According to SevenNet-0 (machine-learned potential), trigonal ordered Mg₀.₂₅Zn₀.₇₅Se₀.₅Te₀.₅ (space group P3m1) ((0001)-plane biaxial strain: -3.6%) has a minimum optical phonon frequency ω_min at the Γ point (imaginary modes negative) of 21.33 cm-1.

At the DFT (r2SCAN) level, Heusler ZrNi₂In (space group Fm3̄m) shows a minimum optical phonon frequency ω_min at the Γ point (imaginary modes negative) of 98.95 cm-1.